Simulation summary

Crystal & Symmetry & Functional & Result \\
\hline
perovskite KO3Ta & - & PBEsol, harmonic & ω_upper/ω_lower for the first phonon band gap (PBEsol, 1 if none) 1.05; PBEsol zero-point energy 58.1 meV/atom; vibrational entropy at 298 K (PBEsol) 111.0 J/(mol K); octahedral tilt mode frequency (PBEsol, negative if imaginary) 146 cm⁻¹ \\
orthorhombic Co2ErIn & Pmma & PBEsol, harmonic & ω_upper/ω_lower for the first phonon band gap (PBEsol, 1 if none) 1; PBEsol zero-point energy 25.6 meV/atom; vibrational entropy at 298 K (PBEsol) 151.6 J/(mol K) \\